{"formula": "Ba₃MnUS₆", "sg": "#167", "xc": "r²SCAN+rVV10", "mean phonon frequency (Ba) [cm-1]": 90, "mean phonon frequency (Mn) [cm-1]": 140, "mean phonon frequency (U) [cm-1]": 100, "mean phonon frequency (S) [cm-1]": 209}
{"formula": "FeCo₂B", "sg": "#62", "xc": "r2SCAN", "mean phonon frequency (Fe) [cm-1]": 210, "mean phonon frequency (Co) [cm-1]": 227, "mean phonon frequency (B) [cm-1]": 507}
{"formula": "Hf₃Ni₄Sb₂As₂", "sg": "#121", "xc": "r2SCAN", "mean phonon frequency (Hf) [cm-1]": 133, "mean phonon frequency (Ni) [cm-1]": 201, "mean phonon frequency (Sb) [cm-1]": 159, "mean phonon frequency (As) [cm-1]": 167}
{"formula": "BiMgO(PO₄)", "sg": "#14", "xc": "r2SCAN", "mean phonon frequency (Bi) [cm-1]": 109, "mean phonon frequency (Mg) [cm-1]": 316, "mean phonon frequency (P) [cm-1]": 638, "mean phonon frequency (O) [cm-1]": 483}
{"formula": "manganese(II) bisulfate", "sg": "#14", "xc": "r²SCAN+U", "mean phonon frequency (Mn) [cm-1]": 183, "mean phonon frequency (H) [cm-1]": 1632, "mean phonon frequency (S) [cm-1]": 682, "mean phonon frequency (O) [cm-1]": 504}
{"formula": "Li₅CrCl₈", "sg": "#65", "xc": "r²SCAN+U", "mean phonon frequency (Li) [cm-1]": 244, "mean phonon frequency (Cr) [cm-1]": 248, "mean phonon frequency (Cl) [cm-1]": 170}
{"formula": "La₄N₂Te₂S", "sg": "#12", "xc": "r²SCAN+rVV10", "mean phonon frequency (La) [cm-1]": 120, "mean phonon frequency (N) [cm-1]": 405, "mean phonon frequency (Te) [cm-1]": 89, "mean phonon frequency (S) [cm-1]": 216}
{"formula": "Li₂Cu₃(SeO₃)₂(SeO₄)₂", "sg": "#15", "xc": "r2SCAN", "mean phonon frequency (Li) [cm-1]": 352, "mean phonon frequency (Cu) [cm-1]": 201, "mean phonon frequency (Se) [cm-1]": 289, "mean phonon frequency (O) [cm-1]": 447}
{"formula": "ZnTaO3F", "sg": "P-1", "xc": "r2SCAN", "mean phonon frequency (Zn) [cm-1]": 176, "mean phonon frequency (Ta) [cm-1]": 190, "mean phonon frequency (O) [cm-1]": 469, "mean phonon frequency (F) [cm-1]": 288}
{"formula": "NaAlSi₃O₈", "sg": "#2", "xc": "r2SCAN", "mean phonon frequency (Na) [cm-1]": 152, "mean phonon frequency (Al) [cm-1]": 490, "mean phonon frequency (Si) [cm-1]": 607, "mean phonon frequency (O) [cm-1]": 527}
{"formula": "ZnFe(CO3)2", "sg": "P-1", "xc": "r²SCAN+U", "mean phonon frequency (Zn) [cm-1]": 164, "mean phonon frequency (Fe) [cm-1]": 199, "mean phonon frequency (C) [cm-1]": 1014, "mean phonon frequency (O) [cm-1]": 534}
{"formula": "bismuth octaborate", "sg": "#4", "xc": "r2SCAN", "mean phonon frequency (Bi) [cm-1]": 109, "mean phonon frequency (B) [cm-1]": 903, "mean phonon frequency (O) [cm-1]": 551}
{"formula": "Mn₅Ge₃", "sg": "#193", "xc": "r2SCAN", "mean phonon frequency (Mn) [cm-1]": 187, "mean phonon frequency (Ge) [cm-1]": 182}
{"formula": "Zn3Sb2", "sg": "C2/m", "xc": "r²SCAN+rVV10", "mean phonon frequency [cm-1]": 122, "Debye temperature of the mean phonon frequency [K]": 233, "widest phonon gap [cm-1]": 11, "zero point energy [meV/atom]": 22.6, "isochoric specific heat at 298 K [J/(g K)]": 0.273}
{"formula": "ScSe2", "sg": "C2/m", "xc": "r2SCAN", "mean phonon frequency (Sc) [cm-1]": 195, "mean phonon frequency (Se) [cm-1]": 145}
{"formula": "Ag₂InGaTe₄", "sg": "#121", "xc": "r²SCAN+rVV10", "mean phonon frequency [cm-1]": 109, "Debye temperature of the mean phonon frequency [K]": 209, "widest phonon gap [cm-1]": 16, "zero point energy [meV/atom]": 20.3, "isochoric specific heat at 298 K [J/(g K)]": 0.213}
{"formula": "beryllium monosulfide", "sg": "#160", "xc": "r2SCAN", "mean phonon frequency (Be) [cm-1]": 515, "mean phonon frequency (S) [cm-1]": 297}
{"formula": "Sr(OH)Br", "sg": "C2/m", "xc": "r2SCAN", "mean phonon frequency (Sr) [cm-1]": 122, "mean phonon frequency (O) [cm-1]": 353, "mean phonon frequency (H) [cm-1]": 1565, "mean phonon frequency (Br) [cm-1]": 85}
{"formula": "orthorhombic BaSi2", "sg": "Pnma", "xc": "r2SCAN", "mean phonon frequency (Ba) [cm-1]": 77, "mean phonon frequency (Si) [cm-1]": 249}
{"formula": "Ag2TiSnS4", "sg": "Pmn21", "xc": "r2SCAN", "mean phonon frequency (Ag) [cm-1]": 64, "mean phonon frequency (Ti) [cm-1]": 265, "mean phonon frequency (Sn) [cm-1]": 82, "mean phonon frequency (S) [cm-1]": 217}
{"formula": "SmZrF7", "sg": "P21", "xc": "r2SCAN", "mean phonon frequency (Sm) [cm-1]": 153, "mean phonon frequency (Zr) [cm-1]": 249, "mean phonon frequency (F) [cm-1]": 273}
{"formula": "TaPtGa", "sg": "F-43m", "xc": "r2SCAN", "mean phonon frequency (Ta) [cm-1]": 151, "mean phonon frequency (Pt) [cm-1]": 144, "mean phonon frequency (Ga) [cm-1]": 182}
{"formula": "Ca₃CoRhO₆", "sg": "#2", "xc": "r²SCAN+U", "mean phonon frequency (Ca) [cm-1]": 212, "mean phonon frequency (Co) [cm-1]": 167, "mean phonon frequency (Rh) [cm-1]": 267, "mean phonon frequency (O) [cm-1]": 391}
{"formula": "In₂IrO₆", "sg": "#58", "xc": "r2SCAN", "mean phonon frequency [cm-1]": 354, "Debye temperature of the mean phonon frequency [K]": 678, "widest phonon gap [cm-1]": 47, "zero point energy [meV/atom]": 65.8, "isochoric specific heat at 298 K [J/(g K)]": 0.331}